Simulation summary

We ran HSE06 on Al6NP5 (space group P3m1, trigonal) and found that its unit cell volume (12 atoms) is 224.0 Å³.